Computed values

Calculations on hexagonal CuSnO2 (space group #194) with DFT-LDA (remark: doubtful) yield an average volume per atom of 12.5 A^3/atom.

Calculations on orthorhombic ZrNiCu (space group #63) with r²SCAN yield a Ni quadrupolar coupling constant C_Q (absolute value) of 10.2 MHz, a highest zero-field quadrupole resonance frequency of the Ni nuclei of 5.40 MHz, an electric field gradient V_zz at Cu of 5.35 ×10²¹ V/m², an EFG asymmetry parameter η at the Cu site of 0.19, a Cu quadrupolar coupling constant C_Q (absolute value) of 28.5 MHz and a highest zero-field quadrupole resonance frequency of the Cu nuclei of 14.3 MHz.

With GGA-PBEsol, we obtain for HfZrZn4 (space group Immm) a heat of formation of -0.28 eV/atom.

With r²SCAN, we obtain for monoclinic Ca2CuGe (space group #11) an average volume per atom of 24.4 A^3/atom.